Computed values

formula; symmetry; system; functional; remark; net moment [μB per atom]
W6Mo; R-3m; -; r²SCAN+D4; -; 0.00
O₅Sn₂V; P2₁/c, no. 14; -; r²SCAN+U+rVV10; -; 0.00
KDy2CuO4; P63/mmc; -; r²SCAN+U; 4f moments left out; 0.00
Li3MnPtO6; C2; -; r2SCAN; -; 0.00
YCuO2; P21/m; -; r²SCAN+U; -; 0.00
CuN₃; I4₁/amd, no. 141; -; r²SCAN+rVV10; -; 0.00
Al₂O₉Sr₃Zr; P3̄m1, no. 164; -; r2SCAN; -; 0.13
O₂RhSr; Cmcm, no. 63; -; r2SCAN; -; 0.09
Cu₂O₇P₂; P2₁/c, no. 14; -; r2SCAN; -; 0.18
FeSb₂; I4/mcm, no. 140; -; HISS; -; 0.97
Np₃O₁₂PbTl₂; C2/m, no. 12; -; r²SCAN+U; -; 0.06
Nb₃Te₄; P6₃/m, no. 176; -; r²SCAN+rVV10; -; 0.00
Li4SeO5; C2/c; -; r2SCAN; -; 0.00
CoIr₂Nb; Cmcm, no. 63; -; r2SCAN; -; 0.00
Au₇Hf; Fm3̄m, no. 225; -; r2SCAN; -; 0.00
Cu₂GeMnSe₃Te; Cm, no. 8; -; optB86b-vdW; -; 0.61
Cl₆KNaU; Cm, no. 8; -; N12-SX; -; 0.22
Al₈CeCu₄; I4/mmm, no. 139; -; r2SCAN; -; 0.00
Al₈Fe₄Ti; I4/mmm, no. 139; external pressure of 5 GPa; MVS; doubtful; 0.54
Co2GaGe; Fm-3m; +1.5% biaxial strain in the (001) plane; HSEsol; -; 0.45
MnFe3Si8; P4/mmm; -; r2SCAN; -; 0.10
La3CoRu; P21/m; -; r2SCAN; -; 0.00
HfTa₂; I4/mmm, no. 139; -; r2SCAN; -; 0.00
CrFe2; P-3m1; -; r2SCAN; -; 1.35